rhombohedral KO₃Br (space group R3m)
functional: PET-MAD-S 1.6+D3(BJ) (machine-learned potential)
unit cell volume (hexagonal axes, 15 atoms): 248.5 Å³
volume per atom: 16.57 Å³